DFT results

## scandium nickel rhodium silicide ScNiRhSi2 (I-4m2)
r²SCAN results
Vzz at the Sc nucleus: 0.22 ×10²¹ V/m²
scandium electric field gradient (EFG) asymmetry parameter: 0.00
magnitude of the Sc quadrupole coupling constant: 1.17 MHz
position of the highest-frequency peak in the scandium NQR spectrum: 0.251 MHz
Vzz at the Ni nucleus: 0.57 ×10²¹ V/m²
nickel electric field gradient (EFG) asymmetry parameter: 0.00

## ScMgAg3 intermetallic (Cmcm)
r²SCAN results
Vzz at the Sc nucleus: 0.56 ×10²¹ V/m²
scandium electric field gradient (EFG) asymmetry parameter: 0.35
magnitude of the Sc quadrupole coupling constant: 2.99 MHz
position of the highest-frequency peak in the scandium NQR spectrum: 0.632 MHz
Vzz at the Mg nucleus: 0.46 ×10²¹ V/m²
magnesium electric field gradient (EFG) asymmetry parameter: 0.32

## magnesium zirconium tantalum nitride Mg4ZrTa3N8 (R-3m)
r²SCAN results
Vzz at the Zr nucleus: -0.45 ×10²¹ V/m²
zirconium electric field gradient (EFG) asymmetry parameter: 0.00
magnitude of the Zr quadrupole coupling constant: 1.92 MHz
position of the highest-frequency peak in the zirconium NQR spectrum: 0.577 MHz
Vzz at the Ta nucleus: -5.61 ×10²¹ V/m²
tantalum electric field gradient (EFG) asymmetry parameter: 0.79

## Sc3PtIn3Sn2 intermetallic (P-62m)
r²SCAN results
Vzz at the Sc nucleus: -0.71 ×10²¹ V/m²
scandium electric field gradient (EFG) asymmetry parameter: 0.49
magnitude of the Sc quadrupole coupling constant: 3.77 MHz
position of the highest-frequency peak in the scandium NQR spectrum: 0.787 MHz
Vzz at the In nucleus: -10.4 ×10²¹ V/m²
indium electric field gradient (EFG) asymmetry parameter: 0.02

## hafnium nickel silicide Hf2NiSi3 (Fmmm)
r²SCAN results
Vzz at the Ni nucleus: -5.23 ×10²¹ V/m²
nickel electric field gradient (EFG) asymmetry parameter: 0.03
magnitude of the Ni quadrupole coupling constant: 20.5 MHz
position of the highest-frequency peak in the nickel NQR spectrum: 10.3 MHz

## CaFeAl4 intermetallic (Pmma)
r²SCAN results
Vzz at the Ca nucleus: 1.88 ×10²¹ V/m²
calcium electric field gradient (EFG) asymmetry parameter: 0.87
magnitude of the Ca quadrupole coupling constant: 1.86 MHz
position of the highest-frequency peak in the calcium NQR spectrum: 0.365 MHz
Vzz at the Fe nucleus: -3.75 ×10²¹ V/m²
iron electric field gradient (EFG) asymmetry parameter: 0.99

## zirconium niobium aluminum carbide ZrNbAlC (P63mc)
r²SCAN results
Vzz at the C nucleus: 0.11 ×10²¹ V/m²
carbon electric field gradient (EFG) asymmetry parameter: 0.00

## C15H10ClN3O5 (P-1)
r2SCAN+rVV10 results
Vzz at the Cl nucleus: 35.1 ×10²¹ V/m²
chlorine electric field gradient (EFG) asymmetry parameter: 0.17
magnitude of the Cl quadrupole coupling constant: 69.4 MHz
position of the highest-frequency peak in the chlorine NQR spectrum: 34.9 MHz